{"formula": "NbFeMn2O6", "sg": "R3, #146", "xc": "r²SCAN+U", "root-mean-square displacement of Mn along one axis at 298 K [angstrom]": 0.082, "root-mean-square displacement of Fe along one axis at 298 K [angstrom]": 0.069, "root-mean-square displacement of Nb along one axis at 298 K [angstrom]": 0.063, "root-mean-square displacement of O along one axis at 298 K [angstrom]": 0.080}
{"formula": "AgMgGaF6", "sg": "P-31c", "xc": "r2SCAN meta-GGA", "root-mean-square displacement of Ag along one axis at 298 K [angstrom]": 0.127, "root-mean-square displacement of Mg along one axis at 298 K [angstrom]": 0.112, "root-mean-square displacement of Ga along one axis at 298 K [angstrom]": 0.104, "root-mean-square displacement of F along one axis at 298 K [angstrom]": 0.131}
{"formula": "CuZnS2O8", "sg": "P21/c, #14", "xc": "r2SCAN meta-GGA", "root-mean-square displacement of Cu along one axis at 298 K [angstrom]": 0.098, "root-mean-square displacement of Zn along one axis at 298 K [angstrom]": 0.091, "root-mean-square displacement of S along one axis at 298 K [angstrom]": 0.075, "root-mean-square displacement of O along one axis at 298 K [angstrom]": 0.100}
{"formula": "6H-rubidium magnesium hydride", "xc": "r2SCAN meta-GGA", "root-mean-square displacement of Rb along one axis at 298 K [angstrom]": 0.115, "root-mean-square displacement of Mg along one axis at 298 K [angstrom]": 0.099, "root-mean-square displacement of H along one axis at 298 K [angstrom]": 0.162}
{"formula": "Al2GaN3", "sg": "Cc, #9", "xc": "r2SCAN meta-GGA", "root-mean-square displacement of Ga along one axis at 298 K [angstrom]": 0.057, "root-mean-square displacement of Al along one axis at 298 K [angstrom]": 0.056, "root-mean-square displacement of N along one axis at 298 K [angstrom]": 0.060}
{"formula": "Sr2CaSe3", "sg": "Immm", "xc": "r²SCAN+rVV10", "root-mean-square displacement of Sr along one axis at 298 K [angstrom]": 0.094, "root-mean-square displacement of Ca along one axis at 298 K [angstrom]": 0.101, "root-mean-square displacement of Se along one axis at 298 K [angstrom]": 0.094}
{"formula": "PdMnTeO6", "sg": "P-31c, #163", "xc": "r²SCAN+U", "root-mean-square displacement of Mn along one axis at 298 K [angstrom]": 0.079, "root-mean-square displacement of Pd along one axis at 298 K [angstrom]": 0.057, "root-mean-square displacement of Te along one axis at 298 K [angstrom]": 0.058, "root-mean-square displacement of O along one axis at 298 K [angstrom]": 0.077}
{"formula": "Pb2C2O4Cl2", "sg": "C2/m, #12", "xc": "r2SCAN meta-GGA", "root-mean-square displacement of Pb along one axis at 298 K [angstrom]": 0.128, "root-mean-square displacement of C along one axis at 298 K [angstrom]": 0.105, "root-mean-square displacement of O along one axis at 298 K [angstrom]": 0.122, "root-mean-square displacement of Cl along one axis at 298 K [angstrom]": 0.135}
{"formula": "MnZrSi", "sg": "Pnma, #62", "xc": "r2SCAN meta-GGA", "root-mean-square displacement of Zr along one axis at 298 K [angstrom]": 0.060, "root-mean-square displacement of Mn along one axis at 298 K [angstrom]": 0.067, "root-mean-square displacement of Si along one axis at 298 K [angstrom]": 0.067}
{"formula": "InAl3B4O12", "sg": "R32, #155", "xc": "r2SCAN meta-GGA", "root-mean-square displacement of In along one axis at 298 K [angstrom]": 0.067, "root-mean-square displacement of Al along one axis at 298 K [angstrom]": 0.057, "root-mean-square displacement of B along one axis at 298 K [angstrom]": 0.062, "root-mean-square displacement of O along one axis at 298 K [angstrom]": 0.068}
{"formula": "Nb3ZrO6", "sg": "R-3, #148", "xc": "r2SCAN meta-GGA", "root-mean-square displacement of Zr along one axis at 298 K [angstrom]": 0.058, "root-mean-square displacement of Nb along one axis at 298 K [angstrom]": 0.055, "root-mean-square displacement of O along one axis at 298 K [angstrom]": 0.075}
{"formula": "WGaInO6", "sg": "P-31c, #163", "xc": "r2SCAN meta-GGA", "root-mean-square displacement of In along one axis at 298 K [angstrom]": 0.068, "root-mean-square displacement of Ga along one axis at 298 K [angstrom]": 0.073, "root-mean-square displacement of W along one axis at 298 K [angstrom]": 0.062, "root-mean-square displacement of O along one axis at 298 K [angstrom]": 0.075}